Formula & Symmetry & Method & Unit-cell volume [Å³] & Number of atoms in the cell \\
\hline
orthorhombic CPNCl2 & Pnma, No. 62 & r2SCAN+D4 & 442.6 & 20 \\